Computed values

formula, space group, case, theory, remark, result
sulvanite (Cu3VS4), -, -, r²SCAN, -, phonon entropy at 50 K 21.6 J/(mol K); phonon entropy at 100 K 67.2 J/(mol K); phonon entropy at 200 K 154.4 J/(mol K); phonon entropy at 298 K 220.0 J/(mol K); phonon entropy at 600 K 350.4 J/(mol K); phonon entropy at 1000 K 450.4 J/(mol K)
Si0.67P0.23Al0.1O2.065 glass, -, -, r²SCAN+rVV10, a learned potential made the glass; the cells have voids, phonon entropy at 300 K 1.72 k_B per atom; zero-point energy 105 meV atom⁻¹
RuNi2Pt2Pd, P4/mmm, +2% biaxial strain in the (001) plane, PBEsol+DMFT, -, coefficient of the T-linear term in the electronic heat capacity 35.436 mJ/(mol K²)
Zr2NiSi2, C2/m, -, r²SCAN, -, hull distance 0.0 meV atom⁻¹; E_coh 6.04 eV per atom; density of states at the Fermi level 0.63 per eV per atom; unrenormalized Sommerfeld coefficient γ_0 7.40 mJ/(mol K²); calculated density 6.17 g/cm^3
Hf3RuGa2, "P4/mmm, no. 123", -, PBEsol+DMFT, -, coefficient of the T-linear term in the electronic heat capacity 10.230 mJ/(mol K²)
Co4Ti3Al, Im-3m, -, PBEsol+DMFT, -, coefficient of the T-linear term in the electronic heat capacity 44.304 mJ/(mol K²)
Cu6Zn2Al, "Immm, no. 71", -, "r²SCAN, harmonic", -, edge wavenumber ratio ν_high/ν_low for the first gap in the r2SCAN lattice vibration spectrum (1 in the absence of a gap) 1.22; r2SCAN-calculated energy of zero-point motion 31.4 meV atom⁻¹; DFT (r2SCAN) vibrational entropy at T = 298 K 294.3 J/(mol K)
Sr2IrAl2, "R-3m, no. 166", -, r²SCAN, -, hull distance 58 meV atom⁻¹; E_coh 4.10 eV per atom; density of states at the Fermi level 0.63 per eV per atom; unrenormalized Sommerfeld coefficient γ_0 7.45 mJ/(mol K²); calculated density 4.58 g/cm^3; formation energy with SOC -0.513 eV per atom
Mg2PtAu4, "I4/mmm, no. 139", -, r²SCAN, -, hull distance 35 meV atom⁻¹; E_coh 3.73 eV per atom; density of states at the Fermi level 0.19 per eV per atom; unrenormalized Sommerfeld coefficient γ_0 3.22 mJ/(mol K²); calculated density 13.46 g/cm^3; formation energy with SOC -0.482 eV per atom
Cu3MnS4, "Pmn21, no. 31", -, r²SCAN, -, hull distance 41 meV atom⁻¹; E_coh 3.80 eV per atom; density of states at the Fermi level 0.42 per eV per atom; unrenormalized Sommerfeld coefficient γ_0 7.92 mJ/(mol K²); calculated density 4.22 g/cm^3
Co3PtAl4, "P4/mmm, no. 123", -, r²SCAN, -, hull distance 33 meV atom⁻¹; E_coh 4.93 eV per atom; density of states at the Fermi level 0.24 per eV per atom; unrenormalized Sommerfeld coefficient γ_0 4.56 mJ/(mol K²); calculated density 8.15 g/cm^3; formation energy with SOC -0.640 eV per atom
C10H10CuN6O6, "P-1, no. 2", -, r²SCAN+rVV10, -, phonon entropy at 50 K 50 J/(mol K); phonon entropy at 100 K 135 J/(mol K); phonon entropy at 200 K 284 J/(mol K); phonon entropy at 298 K 406 J/(mol K); phonon entropy at 600 K 716 J/(mol K); phonon entropy at 1000 K 1026 J/(mol K)
Ba2Au3, "R-3m, no. 166", -, r²SCAN, -, hull distance 16 meV atom⁻¹; E_coh 3.66 eV per atom; density of states at the Fermi level 0.54 per eV per atom; unrenormalized Sommerfeld coefficient γ_0 6.30 mJ/(mol K²); calculated density 8.96 g/cm^3; formation energy with SOC -0.770 eV per atom
Sc2Cr4Fe3C3, "C2/c, no. 15", -, r²SCAN, -, hull distance 109 meV atom⁻¹; E_coh 5.05 eV per atom; density of states at the Fermi level 0.63 per eV per atom; unrenormalized Sommerfeld coefficient γ_0 17.9 mJ/(mol K²); calculated density 5.92 g/cm^3
Sr2PdCu3Ge4, "P-4m2, no. 115", -, r²SCAN, -, hull distance 45 meV atom⁻¹; E_coh 3.93 eV per atom; density of states at the Fermi level 0.44 per eV per atom; unrenormalized Sommerfeld coefficient γ_0 10.4 mJ/(mol K²); calculated density 6.75 g/cm^3
Hf3GeC, "Cmcm, no. 63", -, "a learned potential, harmonic, at constant volume, without any electrons' part, on a structure that the potential relaxed and DFT didn't", -, "lattice specific heat C_v at 298 K (harmonic phonons, ML potential) 109.5 J/(mol K)"